compound & space group & method & plasma energy ħω_p [eV] & root-mean-square Fermi velocity [×10⁵ m/s] & ρλ [×10⁻¹⁶ Ω m²] & minimum plasma energy ħω_p [eV] & largest intraband plasma frequency [eV] & resistivity–mean free path product along the best axis [×10⁻¹⁶ Ω m²] \\
\hline
Mg$_6$PtAu$_5$ & No. 71 & r²SCAN & 7.77 & 12.1 & 10.3 & 7.57 & 7.95 & 9.82 \\